DFT results

Q: What does DD-RSH-CAM give for Li_{Mg} in Sr2MgBiSb (Cmc2_1, orthorhombic)?
A: The (0/-1) CTL above the VBM is 0.03 eV and the (0/-1) CTL below the CBM is 1.22 eV.

Q: What does HSE06 give for In_{W} in CuInW2O8 (C2/c, monoclinic) (remark: further charges may be stable)?
A: The (-1/-2) CTL above the VBM is 0.90 eV, the (-1/-2) CTL below the CBM is 0.79 eV, the (-2/-3) CTL above the VBM is 1.47 eV and the (-2/-3) CTL below the CBM is 0.21 eV.

Q: What does r²SCAN with HSE06 band edges give for N on O's site in rhombohedral BiAlO3 (R3c)?
A: The (0/-1) CTL above the VBM is 1.61 eV and the (0/-1) CTL below the CBM is 2.53 eV.

Task: estimate the HSE06 result for interstitial H next to interstitial H in Cu2O (Pn-3m).
Answer: (+1/0) CTL above the VBM 0.24 eV and (+1/0) CTL below the CBM 1.79 eV

Task: estimate the DD-RSH-CAM result for Vac_{F} in La3NbO4Se2F2 (Pnma, orthorhombic) (crystallographic site 4c, frac. coords. [0.06, 0.25, 0.83]) (remark: further charges may be stable; By its imaginary polar vibration the perfect crystal would distort at 0 K, and these numbers are for the undistorted form).
Answer: (+1/0) CTL above the VBM 2.42 eV and (+1/0) CTL below the CBM 0.84 eV

Q: What does HSE06 give for N_{O} in ScTiSbO6 (P-31c, trigonal)?
A: The (0/-1) CTL above the VBM is 2.25 eV and the (0/-1) CTL below the CBM is 2.19 eV.

Q: What does DD-RSH-CAM give for Ga on Zn's site in ZnGa2S4 (P-42m) (remark: further charges may be stable)?
A: The (+1/-1) CTL above the VBM is 3.66 eV and the (+1/-1) CTL below the CBM is 0.10 eV.

Q: What does DD-RSH-CAM give for Sb_{Se} in GaSe2 (P1, triclinic) (at (0.4, 0.49, 0.43), Wyckoff 1a)?
A: The (+1/0) CTL above the VBM is 0.93 eV, the (+1/0) CTL below the CBM is 0.87 eV, the (0/-1) CTL above the VBM is 1.13 eV and the (0/-1) CTL below the CBM is 0.67 eV.

Task: estimate the HSE06 result for P_{i} in trimagnesium diphosphide (Ia-3, cubic) (remark: further charges may be stable).
Answer: (+3/0) CTL above the VBM 0.75 eV, (+3/0) CTL below the CBM 1.50 eV, (0/-1) CTL above the VBM 1.46 eV and (0/-1) CTL below the CBM 0.78 eV

Task: estimate the r²SCAN+rVV10 with HSE06 band edges result for Mg_{In} in AgInTeS (Cc, monoclinic).
Answer: (0/-1) CTL above the VBM 0.04 eV and (0/-1) CTL below the CBM 1.11 eV

Q: What does r²SCAN with HSE06 band edges give for C_{O} in barium metatitanate (C222_1, orthorhombic) (crystallographic site 8c, frac. coords. [0.0, 0.16, 0.92])?
A: The (+4/+2) CTL above the VBM is 2.33 eV, the (+2/+1) CTL above the VBM is 2.44 eV and the (+2/+1) CTL below the CBM is 1.17 eV.

Task: estimate the r²SCAN with HSE06 band edges result for Vac_{Hf} in K2HfH6 (P-62m, hexagonal).
Answer: (+4/+2) CTL above the VBM 0.05 eV, (+4/+2) CTL below the CBM 4.84 eV, (+2/0) CTL above the VBM 2.22 eV, (+2/0) CTL below the CBM 2.67 eV, (0/-2) CTL above the VBM 3.84 eV and (0/-2) CTL below the CBM 1.05 eV